{"compound": "monoclinic BaSrBiTaO6", "space_group": "Cm", "method": "hybrid DFT (HSE06)", "remark": "doubtful: it includes the strain energy of another functional's geometry", "energy of mixing from Ba2BiTaO6 and Sr2BiTaO6 in the C2/m structure [meV/atom]": 4.650}